Computed values

compound, symmetry, method, phonon-limited basal-plane resistivity at 300 K [μΩ cm], 300 K lattice-scattering resistivity along c [μΩ cm], electron-phonon coupling parameter, electron mean free path at 300 K [nm]
V4ZnC2P, P-6m2, r2SCAN, 33.66, 30.71, 0.205, 7.199